We ran vdW-DF-cx on orthorhombic ZnGdCsTe₃ (space group Cmcm) and found that its spin magnetic moment μS on the gadolinium atom is 6.89 μB.